Calculated properties

| crystal | case | theory | electron work function [eV] |
|---|---|---|---|
| Pd7Ni5 intermetallic | (100)-oriented slab, ~11 Å thick, outermost Ni replaced by Cu | DFT (PBEsol) | 5.06 |